wurtzite zinc monoselenide (P63mc) was studied in r2SCAN+D3(BJ), where its relative energy vs. the sphalerite-type polymorph equals 4.72 meV atom⁻¹.

Within GW (G0W0@PBE), rock salt barium monotelluride (+2% biaxial strain parallel to (110), zero out-of-plane strain) is found to have a computed direct gap Eg,dir of 2.924 eV.

macedonite (lead(II) titanate) was studied in PBEsol, where its static k value equals 77.5. Experiment gives PbTiO3 (P4mm) a static permittivity of 200 (tetragonal perovskite, 298 K).

Within PBE, rhombohedral ordered In0.5Sc0.5N (R3m) (remark: doubtful: it includes the strain energy of another functional's geometry) is found to have a ΔHf of -0.74 eV per atom.

Within G0W0 with the Bethe-Salpeter equation (from r2SCAN), rhombohedral Ba4S3Cl2 (R-3m) (remark: estimated for the indirect exciton, with the direct one at 4.01 eV) is found to have a computed optical energy gap from BSE on top of G0W0 of 3.87 eV.

zinc telluride (ZnTe) (-1.5% biaxial strain parallel to (110), zero out-of-plane strain) was studied in PBEsol+D3(BJ), where its harmonic average of the effective mass of holes over crystal directions equals 0.199 m0, its ΔE vs. the undeformed cell equals 5.220 meV atom⁻¹ and its average of the two in-plane principal stresses (tension taken as positive) equals -2.113 GPa. In experiments on unstrained ZnTe (F-43m), the hole mass is 0.6 m_e (300 K).

Within r2SCAN+rVV10, orthorhombic SrTe2I (Cmcm) is found to have a ΔHf of -1.21 eV per atom.

A free-standing 2D crystal of trigonal HfSTe (P3m1) (4-layer stack) was studied in PBE+D3(BJ), where its energy of cleavage equals 0.45 J/m2.

trigonal Na3MnRhO3F2 (P3m1) was studied in r2SCAN+U, where its maximum atomic magnetic moment μ_max equals 3.93 μ_B, its magnetisation μ0M equals 0.00 T and its energy by which FM order is favored over the best competing order equals -154 meV per magnetic atom.

tetragonal Hf2Pd (I4/mmm) was studied in PBEsol (remark: without LO-TO splitting), where its highest Γ-point phonon frequency equals 173 cm^-1.

Within PBE, YScCu2 (Fm-3m) is found to have a ΔHf of -0.25 eV per atom.

SbGaP2 (R3m) was studied in PBEsol, where its average volume per atom equals 25.2 Å3/atom.